Within r2SCAN, YScCr2Si2C (Cm) is found to have a stiffness matrix element C11 of 217 GPa, a stiffness matrix element C12 of 53.2 GPa, a stiffness matrix element C13 of 60.5 GPa, a stiffness matrix element C22 of 167 GPa, a stiffness matrix element C23 of 81.3 GPa and a stiffness matrix element C33 of 217 GPa.
SrMg5Pt2 (No. 71) was studied in r2SCAN, where its stiffness matrix element C11 equals 75.0 GPa, its stiffness matrix element C12 equals 37.1 GPa, its stiffness matrix element C13 equals 35.2 GPa, its stiffness matrix element C22 equals 107 GPa, its stiffness matrix element C23 equals 34.1 GPa and its stiffness matrix element C33 equals 71.4 GPa.
Within r²SCAN+rVV10, C4H12F3FeN2O4S (No. 2) is found to have a stiffness matrix element C44 of 10.8 GPa, a stiffness matrix element C55 of 12.3 GPa, a stiffness matrix element C66 of 16.5 GPa, a stiffness matrix element C14 of 3.5 GPa, a stiffness matrix element C15 of 7.2 GPa and a stiffness matrix element C16 of 0.1 GPa.
Ba8In8O19 (No. 8) was studied in r2SCAN, where its stiffness matrix element C46 equals -1.8 GPa.
Within r2SCAN, Sr7W4O19 (No. 12) is found to have a stiffness matrix element C44 of 49.0 GPa, a stiffness matrix element C55 of 70.0 GPa, a stiffness matrix element C66 of 27.1 GPa, a stiffness matrix element C15 of -4.9 GPa, a stiffness matrix element C25 of -9.8 GPa and a stiffness matrix element C35 of 4.5 GPa.
Within r²SCAN+rVV10, Au2SbS2 (No. 12) is found to have a stiffness matrix element C46 of -4.6 GPa.
Within r2SCAN, MnPd6Cu (Fm-3m) is found to have a stiffness matrix element C11 of 206 GPa, a stiffness matrix element C12 of 151 GPa and a stiffness matrix element C44 of 75.3 GPa.
V4O7F5 (No. 1) was studied in r²SCAN+U, where its stiffness matrix element C45 equals -4.6 GPa, its stiffness matrix element C46 equals -2.8 GPa and its stiffness matrix element C56 equals 6.4 GPa.
La4AgAl3 (No. 123) was studied in r2SCAN, where its stiffness matrix element C11 equals 69.0 GPa, its stiffness matrix element C12 equals 31.7 GPa, its stiffness matrix element C13 equals 49.0 GPa, its stiffness matrix element C33 equals 60.4 GPa, its stiffness matrix element C44 equals 36.5 GPa and its stiffness matrix element C66 equals 47.9 GPa.
Within r2SCAN, La2Mg16Ag (No. 160) is found to have a stiffness matrix element C11 of 79.3 GPa, a stiffness matrix element C12 of 25.8 GPa, a stiffness matrix element C13 of 17.9 GPa, a stiffness matrix element C33 of 89.0 GPa, a stiffness matrix element C44 of 25.1 GPa and a stiffness matrix element C14 of -2.3 GPa.
Within r2SCAN, Tb(SO4)F·H2O (No. 14) is found to have a stiffness matrix element C11 of 105 GPa, a stiffness matrix element C12 of 27.8 GPa, a stiffness matrix element C13 of 49.9 GPa, a stiffness matrix element C22 of 130 GPa, a stiffness matrix element C23 of 33.1 GPa and a stiffness matrix element C33 of 109 GPa.
SrPd5As2 (No. 71) was studied in r2SCAN, where its stiffness matrix element C44 equals 8.7 GPa, its stiffness matrix element C55 equals 30.4 GPa and its stiffness matrix element C66 equals 32.4 GPa.